{"formula": "Ca2La4N2Sb3", "sg": "I4/mmm, tetragonal", "xc": "r2SCAN+rVV10", "plasma frequency [eV]": 1.84, "square root of the mean-square Fermi velocity [×10⁵ m/s]": 3.59, "ρ·λ [×10⁻¹⁶ Ω m²]": 55.9, "minimum plasma energy ħω_p [eV]": 0.51, "maximum plasma frequency [eV]": 2.23, "ρλ along the most favorable axis [×10⁻¹⁶ Ω m²]": 38.3}
{"formula": "CaMgPtSn", "sg": "Amm2, orthorhombic", "xc": "DFT (r2SCAN)", "plasma frequency [eV]": 3.76, "square root of the mean-square Fermi velocity [×10⁵ m/s]": 5.99, "ρ·λ [×10⁻¹⁶ Ω m²]": 22.4, "minimum plasma energy ħω_p [eV]": 2.86, "maximum plasma frequency [eV]": 4.14, "ρλ along the most favorable axis [×10⁻¹⁶ Ω m²]": 18.5}
{"formula": "Na2PuTiSe4", "sg": "P2/m", "xc": "DFT (r2SCAN)", "plasma frequency [eV]": 0.37, "square root of the mean-square Fermi velocity [×10⁵ m/s]": 1.02, "ρ·λ [×10⁻¹⁶ Ω m²]": 410, "minimum plasma energy ħω_p [eV]": 0.10, "maximum plasma frequency [eV]": 0.47, "ρλ along the most favorable axis [×10⁻¹⁶ Ω m²]": 272}
{"formula": "Ca2Pt2Ga3Sn", "sg": "Cm", "xc": "DFT (r2SCAN)", "plasma frequency [eV]": 4.58, "square root of the mean-square Fermi velocity [×10⁵ m/s]": 7.02, "ρ·λ [×10⁻¹⁶ Ω m²]": 17.4, "minimum plasma energy ħω_p [eV]": 3.86, "maximum plasma frequency [eV]": 5.52, "ρλ along the most favorable axis [×10⁻¹⁶ Ω m²]": 12.4}
{"formula": "Ba2NiP3", "sg": "P21/c, monoclinic", "xc": "DFT (r2SCAN)", "plasma frequency [eV]": 1.86, "square root of the mean-square Fermi velocity [×10⁵ m/s]": 2.57, "ρ·λ [×10⁻¹⁶ Ω m²]": 40.9, "minimum plasma energy ħω_p [eV]": 1.19, "maximum plasma frequency [eV]": 2.41, "ρλ along the most favorable axis [×10⁻¹⁶ Ω m²]": 27.2}
{"formula": "CoPdPt", "sg": "Cmcm, orthorhombic", "xc": "DFT (r2SCAN)", "plasma frequency [eV]": 5.35, "square root of the mean-square Fermi velocity [×10⁵ m/s]": 4.79, "ρ·λ [×10⁻¹⁶ Ω m²]": 10.1, "minimum plasma energy ħω_p [eV]": 4.53, "maximum plasma frequency [eV]": 6.63, "ρλ along the most favorable axis [×10⁻¹⁶ Ω m²]": 6.31}
{"formula": "CoIr2MnTa2Zn2", "sg": "P-4m2, tetragonal", "xc": "DFT (r2SCAN)", "plasma frequency [eV]": 2.79, "square root of the mean-square Fermi velocity [×10⁵ m/s]": 3.87, "ρ·λ [×10⁻¹⁶ Ω m²]": 25.9, "minimum plasma energy ħω_p [eV]": 2.77, "maximum plasma frequency [eV]": 2.84, "ρλ along the most favorable axis [×10⁻¹⁶ Ω m²]": 25.9}
{"formula": "Fe5Te4", "sg": "C2/m, monoclinic", "xc": "DFT (r2SCAN)", "plasma frequency [eV]": 1.97, "square root of the mean-square Fermi velocity [×10⁵ m/s]": 2.83, "ρ·λ [×10⁻¹⁶ Ω m²]": 38.5, "minimum plasma energy ħω_p [eV]": 1.67, "maximum plasma frequency [eV]": 2.39, "ρλ along the most favorable axis [×10⁻¹⁶ Ω m²]": 27.8}
{"formula": "Ag2Ba3Ca2", "sg": "C2/m, monoclinic", "xc": "DFT (r2SCAN)", "plasma frequency [eV]": 2.44, "square root of the mean-square Fermi velocity [×10⁵ m/s]": 3.13, "ρ·λ [×10⁻¹⁶ Ω m²]": 28.1, "minimum plasma energy ħω_p [eV]": 2.39, "maximum plasma frequency [eV]": 2.51, "ρλ along the most favorable axis [×10⁻¹⁶ Ω m²]": 25.9}
{"formula": "MgPdSn", "sg": "Pnma, orthorhombic", "xc": "DFT (r2SCAN)", "plasma frequency [eV]": 4.79, "square root of the mean-square Fermi velocity [×10⁵ m/s]": 8.05, "ρ·λ [×10⁻¹⁶ Ω m²]": 18.2, "minimum plasma energy ħω_p [eV]": 3.86, "maximum plasma frequency [eV]": 5.95, "ρλ along the most favorable axis [×10⁻¹⁶ Ω m²]": 12.3}
{"formula": "La6Al3Se14", "sg": "P3", "xc": "r2SCAN+rVV10", "plasma frequency [eV]": 1.05, "square root of the mean-square Fermi velocity [×10⁵ m/s]": 1.80, "ρ·λ [×10⁻¹⁶ Ω m²]": 87.4, "minimum plasma energy ħω_p [eV]": 0.85, "maximum plasma frequency [eV]": 1.36, "ρλ along the most favorable axis [×10⁻¹⁶ Ω m²]": 52.9}
{"formula": "MnPtSb2Ti2", "sg": "R3m, rhombohedral", "xc": "DFT (r2SCAN)", "plasma frequency [eV]": 1.65, "square root of the mean-square Fermi velocity [×10⁵ m/s]": 2.58, "ρ·λ [×10⁻¹⁶ Ω m²]": 49.9, "minimum plasma energy ħω_p [eV]": 1.39, "maximum plasma frequency [eV]": 1.77, "ρλ along the most favorable axis [×10⁻¹⁶ Ω m²]": 46.2}
{"formula": "In3NiRh2Y3", "sg": "P-62m, hexagonal", "xc": "DFT (r2SCAN)", "plasma frequency [eV]": 3.57, "square root of the mean-square Fermi velocity [×10⁵ m/s]": 4.25, "ρ·λ [×10⁻¹⁶ Ω m²]": 18.3, "minimum plasma energy ħω_p [eV]": 2.66, "maximum plasma frequency [eV]": 4.90, "ρλ along the most favorable axis [×10⁻¹⁶ Ω m²]": 10.9}
{"formula": "BaCuSi3Sr", "sg": "Fmmm, orthorhombic", "xc": "DFT (r2SCAN)", "plasma frequency [eV]": 1.62, "square root of the mean-square Fermi velocity [×10⁵ m/s]": 4.07, "ρ·λ [×10⁻¹⁶ Ω m²]": 78.3, "minimum plasma energy ħω_p [eV]": 1.20, "maximum plasma frequency [eV]": 1.87, "ρλ along the most favorable axis [×10⁻¹⁶ Ω m²]": 58.5}
{"formula": "Sr2AlSn3", "sg": "Cm", "xc": "DFT (r2SCAN)", "plasma frequency [eV]": 3.20, "square root of the mean-square Fermi velocity [×10⁵ m/s]": 5.26, "ρ·λ [×10⁻¹⁶ Ω m²]": 27.2, "minimum plasma energy ħω_p [eV]": 2.70, "maximum plasma frequency [eV]": 3.89, "ρλ along the most favorable axis [×10⁻¹⁶ Ω m²]": 20.0}
{"formula": "Am2O8Ti3", "sg": "C2/m, monoclinic", "xc": "r2SCAN+U", "plasma frequency [eV]": 0.27, "square root of the mean-square Fermi velocity [×10⁵ m/s]": 0.64, "ρ·λ [×10⁻¹⁶ Ω m²]": 507, "minimum plasma energy ħω_p [eV]": 0.22, "maximum plasma frequency [eV]": 0.33, "ρλ along the most favorable axis [×10⁻¹⁶ Ω m²]": 321}